First-principles data

At the DFT-HSE06 level, Ag3GaS3 in P2_1/c, monoclinic shows a calculated minimum direct energy gap of 1.51 eV and a calculated band gap in the presence of spin-orbit coupling of 1.31 eV.

At the r2SCAN+rVV10 shifted to the HSE06 gap level, Rb2RaBr4 in I-42d, tetragonal shows a direct optical absorption onset E_onset at 1 μm⁻¹ of 5.45 eV, a calculated onset–gap separation (E_onset − E_gap) of 0.08 eV, a direct optical absorption onset E_onset at 10 μm⁻¹ of 6.36 eV, a linear absorption coefficient (direct transitions, 589 nm) of 0.00 per μm and an ideal solar cell efficiency η (thickness L = 0.5 μm, direct absorption) of 0.0 %.

According to r2SCAN+rVV10, Ag3TaSe2S2 in Cmm2, orthorhombic has a mean energy of the filled sulfur 3p states measured from the valence band edge of -3.36 eV.

According to DFT-r2SCAN, a self-localized electron in CaAl2O4-II (remark: no self-trapped carrier was found) has a self-trapping energy EST of 0.00 eV.

At the r2SCAN+SOC level, YbIn2Se4 in Cccm (remark: The undoped crystal's own electrons and holes change the coefficient by 10 μV/K or more up to 10²¹ per cm³ at 300 K, up to 10²¹ at 600 K and up to 10²¹ at 900 K, and the second set's often at heavier doping and lower temperature too. Those values, of which some even have their sign reversed, hang on the overlap, and on giving electrons and holes the same relaxation time. r2SCAN can close a real gap. HSE06 gives these bands a gap of 0.88 eV; The holes are so heavy that they may hop rather than move in bands, which the calculation assumes) shows a Seebeck coefficient Sc of the undoped material at 300 K of -82 μV K⁻¹, a Seebeck coefficient Sc of the undoped material at 600 K of -55 μV K⁻¹ and a Seebeck coefficient Sc of the undoped material at 900 K of -63 μV K⁻¹.

According to r2SCAN+rVV10, KCaBeBr5 in C2/c, monoclinic has an E_hull of 34 meV per atom, a cohesive energy of 3.57 eV per atom and a volumetric mass density of 3.26 g/cm^3.

At the DFT-PBEsol level, Y3AlAs4 in R3m, rhombohedral shows a mean atomic volume of 30.1 A^3/atom.

At the DFT-r2SCAN level, PdPtAuBi in F-43m, cubic shows an interband imaginary permittivity ε″ at 0.5 eV of 25, an interband imaginary permittivity ε″ at 0.75 eV of 69, an interband imaginary permittivity ε″ at 1 eV of 33, an interband imaginary permittivity ε″ at 1.25 eV of 16, an interband imaginary permittivity ε″ at 1.5 eV of 11 and an interband imaginary permittivity ε″ at 2 eV of 27.

At the DFT-HSE06 level, V2Os3 in I4/mmm shows a frequency of the lowest Γ-point optical mode (negative values denote imaginary frequencies) of 69.94 cm⁻¹.

At the DFT-HSE06 level, Al 2p3/2 core electrons in WAl5 in P6_322, hexagonal shows a binding energy with respect to EF of 72.84 eV.

At the DFT-r2SCAN level, MgZr2Pd2Zn2 in C2/m, monoclinic shows a CIE L* of 79, an a* value of 1, a CIELAB b* of 7 and a C* of 7.

According to r2SCAN+rVV10, TaS3 in P2_1/m, monoclinic has an E_form of -0.92 eV per atom.